Calculated properties

HfZrTaO6 (I4mm) | SevenNet-0 (machine-learned potential) | conventional cell volume (Z = 2) 195.6 Å³ | volume per atom 10.87 Å³
Sr2ZrTiO6 (P4/mmm) | rigid-ion Morse (force field) | conventional cell volume 132.1 Å³ | number of formula units Z 1 | volume per atom 13.21 Å³